DFT results

* Mg3CdS4 (space group Pmn21): DFT-HSE06 calculated band gap 3.87 eV
* orthorhombic BaGaHfN3 (space group Cmcm, orthorhombic): DFT-r2SCAN ΔHf -1.11 eV atom⁻¹
* hexagonal ZnAl3TiN5 (space group P6_3mc, hexagonal): DFT-r2SCAN mass per unit volume 4.19 g/cc, formation energy ΔEcp relative to the most competing phases 24 meV/atom, cohesive energy of the solid 5.47 eV atom⁻¹
* monoclinic KBiO2 (space group Cm, monoclinic): DFT-r2SCAN ε_inf 4.56, lowest zone-center optical phonon frequency 70 cm-1, highest Γ-point phonon frequency including LO–TO splitting 517 cm-1, mean polar phonon frequency 99 cm-1